At the DFT-PBEsol level, hexagonal niobium disilicide shows a density ρ of 5.739 g/cm³, a mean nearest-neighbor separation of 2.571 Å, a lattice parameter along the a axis of 4.770 Å, a unit-cell edge length c of 6.568 Å and a Nb-site bond length averaged over the 10 nearest neighbours of 2.694 Å. Experimentally, it has a density of 5.7 g/cm³ (hexagonal, 298 K) and a = 4.785, c = 6.576 Å (CrSi2 type (C40), X-ray diffraction). According to r2SCAN+U, NiMnF₆ (Fm-3m, cubic) has a density ρ of 3.49 g/cm³. According to DFT-r2SCAN, CaRu₂B₂ (Fddd, orthorhombic) has a density ρ of 6.06 g/cm³, a cohesive energy of 5.81 eV/atom and a density of states at the Fermi level of 0.51 per eV per atom. At the r2SCAN+U level, Li₄Mn₅O₉ (C2/m, monoclinic) shows a density ρ of 4.47 g/cm³, a signed distance to the hull of all other phases (positive above) of 77 meV per atom and a density of states at the Fermi level of 0.04 per eV per atom. According to DFT-PBEsol, CuAu-ordered GaAlAs2 (P-4m2) has a density ρ of 4.486 g/cm³, a mean nearest-neighbor separation of 2.456 Å, a lattice parameter along the a axis of 4.014 Å, a unit-cell edge length c of 5.664 Å and an As-site bond length averaged over the 4 nearest neighbours of 2.456 Å. According to DFT-PBEsol, ordered Cd₀.₅Hg₀.₅Se (R3m, rhombohedral) has a density ρ of 6.840 g/cm³, a mean nearest-neighbor separation of 2.644 Å, a lattice parameter along the a axis of 4.329 Å, a unit-cell edge length c of 21.14 Å and a Se-site bond length averaged over the 4 nearest neighbours of 2.648 Å. According to r2SCAN+rVV10, CsCu₂Cl₃ (Cmcm, orthorhombic) has a density ρ of 4.14 g/cm³, a signed distance to the hull of all other phases (positive above) of 31 meV per atom and a cohesive energy of 3.37 eV/atom. According to DFT-PBE, Ba₂PdO₂Br₂ (I4/mmm, tetragonal) has a density ρ of 5.70 g/cm³, a signed distance to the hull of all other phases (positive above) of 52 meV per atom, a cohesive energy of 4.20 eV/atom and a density of states at the Fermi level of 0.52 per eV per atom. According to DFT-r2SCAN, Ca₂BN₂(N₃) (C2/m, monoclinic) has a density ρ of 2.18 g/cm³, a signed distance to the hull of all other phases (positive above) of 43 meV per atom and a cohesive energy of 5.13 eV/atom. At the DFT-r2SCAN level, MgBe₄S₅ (Cmc2₁, orthorhombic) shows a density ρ of 2.31 g/cm³, a signed distance to the hull of all other phases (positive above) of 46 meV per atom and a cohesive energy of 4.43 eV/atom. At the r2SCAN+D4 level, CdIBr (R3m, rhombohedral) shows a density ρ of 5.35 g/cm³ and a signed distance to the hull of all other phases (positive above) of 16 meV per atom. According to DFT-r2SCAN, Zr₅CuSb₃ (P6₃/mcm, hexagonal) has a density ρ of 7.86 g/cm³, a cohesive energy of 5.22 eV/atom and a density of states at the Fermi level of 0.48 per eV per atom. At the DFT-r2SCAN level, Li2EuRh2 (I4/mmm) shows a density ρ of 6.86 g/cm³, a signed distance to the hull of all other phases (positive above) of 264 meV per atom, a cohesive energy of 3.28 eV/atom and a density of states at the Fermi level of 1.18 per eV per atom. At the r2SCAN+rVV10 level, Rb3Mg2Cl7 (I4/mmm) shows a density ρ of 2.87 g/cm³, a signed distance to the hull of all other phases (positive above) of -1 meV per atom and a cohesive energy of 3.59 eV/atom. At the r2SCAN+rVV10 level, Li2BeF4 (I-42m) shows a density ρ of 2.23 g/cm³ and a cohesive energy of 4.86 eV/atom. At the DFT-r2SCAN level, Li₂B₂Se₅ (Cmme, orthorhombic) shows a density ρ of 3.33 g/cm³, a signed distance to the hull of all other phases (positive above) of 23 meV per atom and a cohesive energy of 3.72 eV/atom. At the r2SCAN+D4 level, C₂N₄S₂ (C2/m, monoclinic) shows a density ρ of 1.89 g/cm³ and a signed distance to the hull of all other phases (positive above) of 384 meV per atom. According to r2SCAN+rVV10, NaYSi₂O₄(OH)₄ (C2, monoclinic) has a density ρ of 3.33 g/cm³, a signed distance to the hull of all other phases (positive above) of 21 meV per atom and a cohesive energy of 5.34 eV/atom. According to DFT-r2SCAN, Ti2CuSi (Cmcm) has a density ρ of 5.36 g/cm³, a signed distance to the hull of all other phases (positive above) of 247 meV per atom, a cohesive energy of 4.81 eV/atom and a density of states at the Fermi level of 0.73 per eV per atom. According to r2SCAN+rVV10, Bi₂SeS₂ (Pnma, orthorhombic) has a density ρ of 7.14 g/cm³, a signed distance to the hull of all other phases (positive above) of 4 meV per atom and a cohesive energy of 3.23 eV/atom. According to r2SCAN+rVV10, NiAs-type VS (P63/mmc) (no spin) has a density ρ of 5.25 g/cm³, a cohesive energy of 5.06 eV/atom and a density of states at the Fermi level of 0.71 per eV per atom. In the lab, VS (hexagonal, P63/mmc) shows a density of 4.89 g/cm³ (theoretical density). According to DFT-r2SCAN, CoIrBe2 (Fm-3m) has a density ρ of 11.33 g/cm³, a signed distance to the hull of all other phases (positive above) of 45 meV per atom and a cohesive energy of 5.28 eV/atom. At the DFT-PBE level, Tl₄PbTe₃ (I4/mcm, tetragonal) shows a density ρ of 8.58 g/cm³, a signed distance to the hull of all other phases (positive above) of -2 meV per atom and a cohesive energy of 2.61 eV/atom. Measurements on Tl4PbTe3 (I4/mcm) find a density of 9.07 g/cm³ (tetragonal, experimental density). According to DFT-PBE, CsSrLuCl6 (P312) has a density ρ of 2.88 g/cm³, a signed distance to the hull of all other phases (positive above) of -3 meV per atom and a cohesive energy of 4.03 eV/atom. At the DFT-r2SCAN level, Co₂F₇ (Cm, monoclinic) shows a density ρ of 3.58 g/cm³ and a cohesive energy of 3.65 eV/atom. According to r2SCAN+rVV10, AgAuSe (Cmcm, orthorhombic) has a density ρ of 9.35 g/cm³, a signed distance to the hull of all other phases (positive above) of 48 meV per atom and a cohesive energy of 3.29 eV/atom. According to DFT-r2SCAN, ScMn₂Ni₃Sb₃ (Imm2, orthorhombic) has a density ρ of 7.24 g/cm³, a signed distance to the hull of all other phases (positive above) of 42 meV per atom, a cohesive energy of 4.10 eV/atom and a density of states at the Fermi level of 0.31 per eV per atom. At the DFT-r2SCAN level, Ir₁₀B (P3m1, trigonal) shows a density ρ of 21.53 g/cm³, a cohesive energy of 7.07 eV/atom and a density of states at the Fermi level of 0.78 per eV per atom. At the DFT-r2SCAN level, La₂Co₃Si₅ (Ibam, orthorhombic) (NM calculation) shows a density ρ of 6.17 g/cm³, a cohesive energy of 5.15 eV/atom and a density of states at the Fermi level of 0.584 per eV per atom. According to DFT-r2SCAN, TiNbMo (P3m1, trigonal) has a density ρ of 7.85 g/cm³, a signed distance to the hull of all other phases (positive above) of -12 meV per atom, a cohesive energy of 5.66 eV/atom and a density of states at the Fermi level of 1.11 per eV per atom. According to DFT-r2SCAN, Sc₃BePb (Pm-3m, cubic) has a density ρ of 5.21 g/cm³, a signed distance to the hull of all other phases (positive above) of 234 meV per atom, a cohesive energy of 3.87 eV/atom and a density of states at the Fermi level of 0.88 per eV per atom. At the DFT-r2SCAN level, ThTaN₃ (Pnma, orthorhombic) shows a density ρ of 11.54 g/cm³, a signed distance to the hull of all other phases (positive above) of -174 meV per atom and a cohesive energy of 7.36 eV/atom.